Computed values

| crystal | symmetry | theory | result |
|---|---|---|---|
| niobium rhodium tin antimonide Nb4Rh4Sn3Sb | #215 | HSE06 | unit cell volume (Z = 1) 231.1 Å³; volume per atom 19.26 Å³ |
| lanthanum yttrium magnesium oxide LaYMgO4 | #129 | r2SCAN | unit cell volume (14 atoms) 184.0 Å³; volume per atom 13.14 Å³ |
| barium magnesium telluride BaMgTe2 | #166 | PBEsol | unit cell volume (hexagonal axes, Z = 3) 397.7 Å³ |
| corundum-type lutetium sesquisulfide | - | optB88-vdW | unit cell volume (hexagonal axes) 707.2 Å³; number of formula units Z 6 |
| cubic magnesium dioxide | - | HSE06 | unit cell volume 112.9 Å³; number of atoms in the cell 12; volume per atom 9.411 Å³ |
| TiZrAs2TeSe | #44 | PET-OMAD-S (machine-learned potential) | unit cell volume 239.8 Å³; number of formula units Z 2; volume per atom 19.98 Å³ |
| Ti2Na2As2N | #139 | r²SCAN+rVV10 | unit cell volume (Z = 2) 247.1 Å³; volume per atom 17.65 Å³ |
| tungsten(IV) sulfide (WS2) | #194 | r²SCAN+rVV10 | unit cell volume (6 atoms) 108.4 Å³ |
| silver monohydride (AgH) | #194 | vdW-DF3-opt1 | unit cell volume (Z = 2) 40.46 Å³; volume per atom 10.11 Å³ |
| Sn2Co | I4/mcm | SevenNet-0 (machine-learned potential) | unit cell volume 223.0 Å³; number of formula units Z 4 |
| zirconium iron nickel arsenide Zr4FeNiAs2 | #6 | r2SCAN | unit cell volume 141.6 Å³; number of atoms in the cell 8 |
| SnGeN2 | #122 | r2SCAN | unit cell volume 232.2 Å³; number of atoms in the cell 16 |
| VGaNa2K2N4 | #13 | r2SCAN | unit cell volume (Z = 2) 307.8 Å³ |
| dysprosium ruthenium telluride Dy4RuTe | #62 | r2SCAN | unit cell volume (Z = 4) 625.2 Å³ |
| nickel tin selenide Ni6SnSe2 | #107 | r2SCAN | unit cell volume (18 atoms) 249.5 Å³; volume per atom 13.86 Å³ |
| barium strontium platinum iodide BaSrPtI | #11 | HSEsol | unit cell volume 272.7 Å³; number of formula units Z 2 |
| thallium copper sulfide TlCu4S3 | #123 | LDA | unit cell volume (8 atoms) 128.2 Å³ |
| Fe3AuZn2 | P-3m1 | SevenNet-l3i5 (machine-learned potential) | unit cell volume 82.39 Å³; number of formula units Z 1 |
| thallium actinium oxide TlAcO3 | #11 | HSE06 | unit cell volume (10 atoms) 193.3 Å³; volume per atom 19.33 Å³ |
| NH4NaSO4·2H2O | #19 | r²SCAN+rVV10 | unit cell volume 627.0 Å³; number of formula units Z 4 |
| cesium manganese zinc fluoride Cs3Mn2ZnF9 | #194 | PBE+U | unit cell volume (Z = 2) 518.1 Å³ |
| potassium copper manganese nitride KCuMnN2 | #115 | PBEsol | unit cell volume (Z = 1) 75.33 Å³ |
| Pd3Cd | Pm-3m | revTPSS | unit cell volume (Z = 1) 62.14 Å³; volume per atom 15.53 Å³ |
| copper thiogallate (CuGaS2) | #156 | PBE | unit cell volume 77.88 Å³; number of formula units Z 1; volume per atom 19.47 Å³ |
| lithium lanthanum ruthenium oxide LiLaRu2O6 | #123 | PBEsol | unit cell volume 116.5 Å³; number of atoms in the cell 10; volume per atom 11.65 Å³ |
| niobium molybdenum cobalt silicide NbMoCo2Si2 | #31 | SevenNet-l3i5 (machine-learned potential) | unit cell volume 156.5 Å³; number of formula units Z 2; volume per atom 13.04 Å³ |
| lonsdaleite-type elemental tin | - | PBEsol | unit cell volume 138.8 Å³; number of atoms in the cell 4 |
| calcium osmium germanide CaOs2Ge2 | #139 | PBEsol | unit cell volume (Z = 2) 177.8 Å³ |
| alpha-anhydrous cadmium sulfate | - | MACE-MPA-0 (machine-learned potential) | unit cell volume 154.1 Å³; number of atoms in the cell 12 |
| iridium platinum boride IrPt2B2 | #194 | LDA | unit cell volume (Z = 2) 116.2 Å³ |
| Zn4SeS3 | Pmn21 | r²SCAN+rVV10 | unit cell volume (16 atoms) 321.4 Å³ |
| indium gallium sulfide InGaS3 | #161 | PBE | unit cell volume (hexagonal axes) 622.0 Å³; number of formula units Z 6 |